We ran r2SCAN+D3(BJ) on ordered GaTe$_{0.5}$S$_{0.5}$ in No. 160 and found that its unit-cell volume (hexagonal axes, 12 atoms) is 310.1 Å³.